DFT results

Task: estimate the r2SCAN result for Y5O10Te2Br3 in C2/m.
Answer: electrons per atom (filled shells, Br 4p) 5.5, band centre from the valence band top (filled shells, Br 4p) -1.05 eV, electrons per atom (filled shells, O 2p) 4.9 and band centre from the valence band top (filled shells, O 2p) -2.17 eV

Q: What does r2SCAN give for Tl3Ce5 in I4/mcm?
A: The electrons per atom (filled shells, Tl 6p) is 2.2 and the band centre from the Fermi level (filled shells, Tl 6p) is -1.18 eV.

Q: What does r2SCAN give for WTaGe in P-62m?
A: The electrons per atom (filled shells, Ge 4p) is 2.9 and the band centre from the Fermi level (filled shells, Ge 4p) is -4.40 eV.

Q: What does r2SCAN give for Ga3InMg12 in P4/mmm?
A: The electrons per atom (filled shells, In 5s) is 1.7, the band centre from the Fermi level (filled shells, In 5s) is -5.62 eV, the electrons per atom (filled shells, In 5p) is 3.5, the band centre from the Fermi level (filled shells, In 5p) is -2.55 eV, the electrons per atom (filled shells, Ga 4s) is 1.7 and the band centre from the Fermi level (filled shells, Ga 4s) is -6.07 eV.

Task: estimate the r2SCAN result for ZnRh3Zr2 in P-3m1.
Answer: electrons per atom (filled shells, Zr 4d) 2.9, band centre from the Fermi level (filled shells, Zr 4d) -3.35 eV, electrons per atom (filled shells, Rh 4d) 8.4, band centre from the Fermi level (filled shells, Rh 4d) -3.22 eV, electrons per atom (filled shells, Zn 3d) 10 and band centre from the Fermi level (filled shells, Zn 3d) -7.43 eV

Q: What does r2SCAN give for Al2Nb3Ti3 in Pmmm?
A: The electrons per atom (filled shells, Ti 3d) is 2.8, the band centre from the Fermi level (filled shells, Ti 3d) is -1.32 eV, the electrons per atom (filled shells, Nb 4d) is 4.4, the band centre from the Fermi level (filled shells, Nb 4d) is -1.66 eV, the electrons per atom (filled shells, Al 3p) is 2.5 and the band centre from the Fermi level (filled shells, Al 3p) is -2.35 eV.

Task: estimate the r2SCAN+U result for MnZnAs2O7 in P21/c.
Answer: electrons per atom (filled shells, Zn 3d) 10, band centre from the valence band top (filled shells, Zn 3d) -5.01 eV, electrons per atom (filled shells, Mn 3d) 5.1, band centre from the valence band top (filled shells, Mn 3d) -2.20 eV, electrons per atom (filled shells, As 4s) 0.5 and band centre from the valence band top (filled shells, As 4s) -10.11 eV

Task: estimate the r2SCAN result for SnV2Ti in P42/mmc.
Answer: electrons per atom (filled shells, Sn 5p) 3.3 and band centre from the Fermi level (filled shells, Sn 5p) -3.37 eV

Q: What does r2SCAN give for CuTi6Sb2 in P-62m?
A: The electrons per atom (filled shells, Ti 3d) is 3.0, the band centre from the Fermi level (filled shells, Ti 3d) is -1.38 eV, the electrons per atom (filled shells, Cu 3d) is 9.5, the band centre from the Fermi level (filled shells, Cu 3d) is -3.98 eV, the electrons per atom (filled shells, Sb 5s) is 1.5 and the band centre from the Fermi level (filled shells, Sb 5s) is -10.44 eV.

Q: What does r2SCAN give for Au5Cs7O2 in Immm?
A: The electrons per atom (filled shells, Cs 5p) is 5.9, the band centre from the valence band top (filled shells, Cs 5p) is -9.12 eV, the electrons per atom (filled shells, Au 5d) is 9.8, the band centre from the valence band top (filled shells, Au 5d) is -2.93 eV, the electrons per atom (filled shells, O 2p) is 5.3 and the band centre from the valence band top (filled shells, O 2p) is -1.75 eV.

Q: What does r2SCAN+rVV10 give for C13H12BrF3O2 in P21?
A: The electrons per atom (filled shells, Br 4p) is 5.0, the band centre from the valence band top (filled shells, Br 4p) is -2.26 eV, the electrons per atom (filled shells, F 2p) is 5.1 and the band centre from the valence band top (filled shells, F 2p) is -6.57 eV.

Task: estimate the r2SCAN result for In12ScLa3 in P4/mmm.
Answer: electrons per atom (filled shells, In 5s) 1.2, band centre from the Fermi level (filled shells, In 5s) -5.19 eV, electrons per atom (filled shells, In 5p) 1.8 and band centre from the Fermi level (filled shells, In 5p) -2.71 eV

Q: What does r2SCAN+rVV10 give for Fr3Br2F in Cmcm?
A: The electrons per atom (filled shells, Br 4p) is 5.8, the band centre from the valence band top (filled shells, Br 4p) is -0.62 eV, the electrons per atom (filled shells, F 2p) is 5.8 and the band centre from the valence band top (filled shells, F 2p) is -1.48 eV.

Task: estimate the r2SCAN result for ZnCo5Ti6 in Immm.
Answer: electrons per atom (filled shells, Ti 3d) 3.0, band centre from the Fermi level (filled shells, Ti 3d) -2.19 eV, electrons per atom (filled shells, Co 3d) 7.8, band centre from the Fermi level (filled shells, Co 3d) -2.69 eV, electrons per atom (filled shells, Zn 3d) 9.9 and band centre from the Fermi level (filled shells, Zn 3d) -7.53 eV

Q: What does r2SCAN give for GaVNbC in P-6m2?
A: The electrons per atom (filled shells, Ga 4p) is 2.2, the band centre from the Fermi level (filled shells, Ga 4p) is -3.17 eV, the electrons per atom (filled shells, C 2p) is 3.2 and the band centre from the Fermi level (filled shells, C 2p) is -4.63 eV.

Q: What does r2SCAN give for SnGaMgY in Pmmm?
A: The electrons per atom (filled shells, Y 4d) is 2.5, the band centre from the Fermi level (filled shells, Y 4d) is -2.34 eV, the electrons per atom (filled shells, Ga 4s) is 1.4, the band centre from the Fermi level (filled shells, Ga 4s) is -6.03 eV, the electrons per atom (filled shells, Ga 4p) is 2.3 and the band centre from the Fermi level (filled shells, Ga 4p) is -2.63 eV.

Q: What does r2SCAN give for SnGa5Mg6 in Immm?
A: The electrons per atom (filled shells, Sn 5p) is 3.3 and the band centre from the Fermi level (filled shells, Sn 5p) is -3.28 eV.

Task: estimate the r2SCAN+rVV10 result for PbGdAuTe3 in Cmcm.
Answer: electrons per atom (filled shells, Pb 6s) 2.0, band centre from the valence band top (filled shells, Pb 6s) -8.28 eV, electrons per atom (filled shells, Pb 6p) 1.7, electrons per atom (filled shells, Gd 5d) 2.0, electrons per atom (filled shells, Gd 4f) 7.1 and band centre from the valence band top (filled shells, Gd 4f) -5.68 eV

Task: estimate the r2SCAN result for SrLaRh2O6 in Imm2.
Answer: electrons per atom (filled shells, O 2p) 4.9 and band centre from the Fermi level (filled shells, O 2p) -3.68 eV

Task: estimate the r2SCAN result for Ba2AgAu7 in P-4m2.
Answer: electrons per atom (filled shells, Ba 5p) 6.0, band centre from the Fermi level (filled shells, Ba 5p) -13.84 eV, electrons per atom (filled shells, Ag 4d) 9.9, band centre from the Fermi level (filled shells, Ag 4d) -4.55 eV, electrons per atom (filled shells, Au 5d) 9.8 and band centre from the Fermi level (filled shells, Au 5d) -4.29 eV

Q: What does r2SCAN give for Ba2ErCu4O8 in Cmmm?
A: The electrons per atom (filled shells, Ba 5p) is 5.9, the band centre from the Fermi level (filled shells, Ba 5p) is -11.39 eV, the electrons per atom (filled shells, Er 5d) is 1.2, the band centre from the Fermi level (filled shells, Er 5d) is -3.88 eV, the electrons per atom (filled shells, Cu 3d) is 9.2 and the band centre from the Fermi level (filled shells, Cu 3d) is -2.87 eV.

Task: estimate the r2SCAN result for AmBaO3 in C2/c.
Answer: electrons per atom (filled shells, O 2p) 4.8 and band centre from the valence band top (filled shells, O 2p) -3.01 eV

Task: estimate the r2SCAN result for Sc4SiSe2S in P2/m.
Answer: electrons per atom (filled shells, S 3p) 4.8 and band centre from the Fermi level (filled shells, S 3p) -5.39 eV

Q: What does r2SCAN give for Sc9C2Bi3 in P-3m1?
A: The electrons per atom (filled shells, Sc 3d) is 1.9, the band centre from the Fermi level (filled shells, Sc 3d) is -2.04 eV, the electrons per atom (filled shells, C 2p) is 3.5, the band centre from the Fermi level (filled shells, C 2p) is -3.10 eV, the electrons per atom (filled shells, Bi 6s) is 1.6 and the band centre from the Fermi level (filled shells, Bi 6s) is -12.06 eV.